Calculated properties

Formula & System & Functional & Remark & Result \\
\hline
a-Ge$_{33.33}$O$_{66.67}$ & interstitial N atom (N$_{\mathrm{i}}$), mean over sites & HSE06 hybrid DFT & this method missed its lab check; a learned potential made the glass; often inside a band & vertical charge transition level above the VBM, charge 0 to -1 5.92 eV; vertical transition level (0 → -1), depth below the conduction band minimum -0.71 eV \\
a-O$_{71.43}$Ta$_{28.57}$ & Sn dopant on a Ta site (SnTa), mean over sites & HSE06 hybrid DFT & this method missed its lab check; a learned potential made the glass; only 1 of 6 sites gave a value & vertical charge transition level above the VBM, charge -1 to 0 0.02 eV; vertical transition level (-1 → 0), depth below the conduction band minimum 4.83 eV \\